Simulation summary

Formula & Space group & System & Method & Remark & Binding energy (positive if they attract) (C_O(+1) + Ga_Si(-1) → C_O–Ga_Si(0)) [eV] & Binding energy (positive if they attract) (C_O(0) + Ga_Si(-1) → C_O–Ga_Si(-1)) [eV] & Binding energy (positive if they attract) (C_O(-1) + Ga_Si(-1) → C_O–Ga_Si(-2)) [eV] \\
\hline
quartz (SiO$_2$) & P3$_2$21, #154 & C$_{\mathrm{O}}$–Ga$_{\mathrm{Si}}$ & PBE0 & C_O–Ga_Si can rearrange into a lower defect & 2.63 & 0.12 & -0.72 \\